{"compound": "Ti3C2 MXene", "space_group": "P63/mmc, no. 194", "method": "PBE", "volume of the conventional unit cell [Å³]": 123.9, "number of formula units Z": 2}
{"compound": "Sc2ZnSi2", "space_group": "P4/mbm, no. 127", "method": "r2SCAN+rVV10", "volume of the conventional unit cell (Z = 2) [Å³]": 171.2}